Simulation summary

Within r²SCAN, La2Rh2Ir5 (R-3m) is found to have a calculated band gap of 0.00 eV.

Al2Te5 (C2/m) was studied in r²SCAN+rVV10, where its elastic constant (C11) equals 24.9 GPa, its elastic constant (C12) equals 9.4 GPa, its elastic constant (C13) equals 9.8 GPa, its elastic constant (C22) equals 71.1 GPa, its elastic constant (C23) equals 14.6 GPa and its elastic constant (C33) equals 33.0 GPa.

Ni2SiY (Pnma) was studied in r²SCAN, where its volume equals 15.0 Å³/atom.

CoFe6 (C2/m) was studied in r²SCAN, where its plasma frequency equals 6.20 eV, its rms Fermi velocity equals 5.51 ×10⁵ m/s, its resistivity times mean free path equals 9.22 ×10⁻¹⁶ Ω m², its lowest plasma frequency equals 5.96 eV, its highest plasma frequency equals 6.39 eV and its resistivity times mean free path along best axis equals 7.78 ×10⁻¹⁶ Ω m².

AuBa2In3 (Cm) was studied in r²SCAN, where its net spin moment (with spin-orbit coupling) equals 0.19 μB per formula unit.

Within r²SCAN+rVV10 with HSE06 band edges, Si vacancy in ZnSiSb2 (I-42d) (remark: further charges may be stable) is found to have an emission width at 300 K (electron capture at charge -2) of 0.20 eV.

O6PoRa2Zn (Fm-3m) was studied in r²SCAN, where its calculated band gap with spin-orbit coupling equals 0.00 eV.

ZrPd6In (P4/mmm) was studied in PET-OMat-S (machine-learned potential), where its lowest optical phonon at the zone centre (negative if imaginary) equals 93.29 cm⁻¹.

Within r²SCAN+U, O8Si2V3 (Pc) (at 300 K) is found to have a cubic forces at classical thermal displacements percent of harmonic of 15, a four phonon percent of heat carrying phonons scattering of 2 and a tunnelling percent of conductivity of 3.

Cu18Ga (R-3) was studied in r²SCAN, where its width of hyperbolic range equals 0.00 eV and its mean interband ε2 from 800 to 2500 nm equals 11.

Within GGA-PBEsol, Cl3I3La2 (P-6) is found to have a static permittivity of 10.6.

Pm-3m KMgF3(100) on Pnma CaSnO3(010) was studied in r²SCAN+rVV10, where its work of separation equals 1.95 J/m², its shortest distance across equals 1.96 Å and its interface dipole equals 0.141 eV.

HfO6ScW (P42nm) was studied in r²SCAN+U and HSE06, where its strongest infrared line equals 499 cm-1, its strongest infrared line's intensity equals 3855 km/mol, its total infrared intensity equals 13106 km/mol and its highest polar longitudinal frequency equals 801 cm-1.

Within r²SCAN+rVV10, Ag2GeHgSe2Te2 (C2) (remark: without LO-TO splitting) is found to have a top optical phonon of 266 cm-1.

Co2Hf4NiPt (Pm) (at 20 GPa) was studied in GGA-PBEsol, where its density of states within about 0.2 eV of the Fermi level equals 0.626 states/eV per atom.

In3O4P (P63) was studied in r²SCAN, where its electron density of states mass equals 1.7 m_e, its effective density of conduction states at 300 K equals 5.6e+19 per cm³, its distance to the next conduction band equals 0.61 eV, its hole mass equals 0.57 m_e, its hole density of states mass equals 3.7 m_e and its effective density of valence states at 300 K equals 1.8e+20 per cm³.

AuPd2Sc (P4/mmm) was studied in r²SCAN, where its electrons per atom (filled shells, Sc 3d) equals 1.7, its band centre from the Fermi level (filled shells, Sc 3d) equals -3.65 eV, its electrons per atom (filled shells, Pd 4d) equals 9.3, its band centre from the Fermi level (filled shells, Pd 4d) equals -3.72 eV, its electrons per atom (filled shells, Au 5d) equals 9.6 and its band centre from the Fermi level (filled shells, Au 5d) equals -5.62 eV.

Within HSE06 + SOC, electrons in Cu2O3Si (Imm2) is found to have a Seebeck coefficient at 300 K (doping 1e+18 per cm³) of -424 μV/K, a Seebeck coefficient at 300 K (doping 1e+19 per cm³) of -232 μV/K and a Seebeck coefficient at 300 K (doping 1e+20 per cm³) of -78 μV/K.

Within r²SCAN+rVV10, In2Se5Y2 (P-3m1) is found to have a net moment of 0.00 μB/atom.

Within r²SCAN+rVV10, C10H18N2O7Zn (P-1) is found to have a mean Bader charge (N) of -1.18 e, a mean Bader charge (H) of 0.34 e, a mean Bader charge (Zn) of 1.28 e, a mean Bader charge (C) of 0.40 e and a mean Bader charge (O) of -1.27 e.

Within GGA-PBEsol, Ga6NbTi (P4/mmm) is found to have a density of states within about 0.2 eV of the Fermi level of 0.229 states/eV per atom, a shear modulus (Hill average) of 94.71 GPa, a Young's modulus (Hill average) of 227.1 GPa, an elastic constant C11 of 239.7 GPa, an elastic constant C12 of 100.6 GPa and an elastic constant C13 of 51.56 GPa.

Within HSE, Ga2MgS4 (C2/c) is found to have a calculated least direct gap of 3.22 eV and a calculated band gap with spin-orbit coupling of 3.21 eV.

AsCuS2 (Pnma) was studied in r²SCAN + SOC (remark: The undoped crystal's own electrons and holes change the coefficient by 10 μV/K or more up to 10¹⁹ per cm³ at 600 K and up to 10²⁰ at 900 K, and the second set's often at heavier doping and lower temperature too. Those values, of which some even have their sign reversed, hang on the gap, and on giving electrons and holes the same relaxation time. r2SCAN usually makes a gap too narrow), where its undoped Seebeck coefficient (300 K) equals -354 μV/K, its undoped Seebeck coefficient (600 K) equals -265 μV/K and its undoped Seebeck coefficient (900 K) equals -214 μV/K.

The point defect v(Se) in Cu2In2SSe3 (C2) (site 4c at 0.25 0.24 0.22, in the growth that favours it most) was studied in r²SCAN with HSE06 band edges, where its formation energy with Fermi level at valence band top (charge 0) equals 1.23 eV and its formation energy with Fermi level at valence band top (charge -1) equals 2.60 eV.

C17H12ClNO5 (P-1) was studied in r²SCAN+rVV10, where its electron mass (along a) equals 5.8 m_e.

GaHf4N2Sn (P-6m2) was studied in r²SCAN, where its calculated band gap equals 0.00 eV.

Within r²SCAN, GaBN2 (P21) is found to have a volume of 9.8 Å³/atom.

LaSb(100) deposited on NdTe(100) was studied in r²SCAN+rVV10, where its work of separation equals 1.37 J/m², its shortest distance across equals 3.15 Å and its contact potential equals 0.77 eV.

AsCr2S6Tl2 (C2/m) was studied in r²SCAN, where its energy above hull equals 22 meV/atom, its cohesive energy equals 3.55 eV/atom, its density equals 5.28 g/cm³ and its formation energy with spin-orbit coupling equals -0.637 eV/atom.

C5H4N2O5Sr (P21/c) was studied in r²SCAN+rVV10, where its mean Bader charge (Sr) equals 1.71 e, its mean Bader charge (C) equals 0.88 e, its mean Bader charge (O) equals -1.30 e, its mean Bader charge (N) equals -0.76 e and its mean Bader charge (H) equals 0.47 e.

Within r²SCAN, MoRh9V2 (R3m) is found to have a plasma frequency of 4.35 eV, a rms Fermi velocity of 4.11 ×10⁵ m/s, a resistivity times mean free path of 11.7 ×10⁻¹⁶ Ω m², a lowest plasma frequency of 3.66 eV, a highest plasma frequency of 4.66 eV and a resistivity times mean free path along best axis of 10.9 ×10⁻¹⁶ Ω m².

Within r²SCAN+rVV10, InPO4(011) deposited on Rh2O3(100) is found to have a work of separation of 1.54 J/m², a shortest distance across of 2.05 Å and an interface dipole of 1.49 eV.